Simulation summary

According to r2SCAN meta-GGA, CsBaRhF6 (F-43m) has a m*_DOS (electrons) of 4.9 m_e, an effective density of states at the conduction band edge at 300 K of 2.8e+20 per cm³, an energy offset of the second conduction band from the first of 0.27 eV, a hole effective mass m_h* of 18 m_e, a density-of-states mass m_d* for holes of 38 m_e and an effective DOS N_v (T = 300 K) of 5.9e+21 per cm³.
At the r2SCAN+rVV10 level, monoclinic Hg(SeH)Br (Cm) shows a m*_DOS (electrons) of 0.30 m_e, an effective density of states at the conduction band edge at 300 K of 4.1e+18 per cm³, an energy offset of the second conduction band from the first of 3.01 eV, a hole effective mass m_h* of 0.81 m_e, a density-of-states mass m_d* for holes of 2.2 m_e and an effective DOS N_v (T = 300 K) of 7.9e+19 per cm³.